First-principles data

YPd3Cu2 in P6/mmm was studied in r²SCAN, where its width of hyperbolic range equals 0.00 eV and its mean interband ε2 from 800 to 2500 nm equals 37. PdGeBi in C2/m was studied in r²SCAN, where its width of hyperbolic range equals 0.00 eV and its mean interband ε2 from 800 to 2500 nm equals 44. Within r²SCAN, TaCo3B2 in P6/mmm is found to have a width of hyperbolic range of 0.00 eV and a mean interband ε2 from 800 to 2500 nm of 35. Within r²SCAN, Sr2Ni3 in Cmce is found to have a width of hyperbolic range of 0.00 eV and a mean interband ε2 from 800 to 2500 nm of 28.